Al$_2$Tc$_3$Si$_4$ in C2 | r2SCAN | formation energy -0.5 eV/atom
TiNi2Zr in Fm-3m | RPBE | cell volume per atom 15 A^3/atom
Mn$_3$Sr$_5$As$_2$F$_{10}$ in Cm | r2SCAN+U | formation energy -3.2 eV/atom
TaLiO$_2$ in P6$_3$/mmc | HSE06 | calculated E$_g$ 2.7 eV
CoNiSi4 in R-3m, (10-10) surface, 5.4 Å film | PBEsol | D(E) averaged from about 0.2 eV below to about 0.2 eV above E$_F$ 0.462 states/eV per atom
CrMnO$_3$ in P-1 | r2SCAN+U | formation energy -2.2 eV/atom
Zr$_2$N$_2$Te in I4/mmm | r2SCAN+rVV10 | D$_{calc}$ 6.49 g/cm3 | energy relative to competing phases 76 meV atom⁻¹ | atomisation energy per atom 6.44 eV/atom
ZrCO$_4$ in I4$_1$/amd | vdW-DF | calculated E$_g$ (direct) 4.051 eV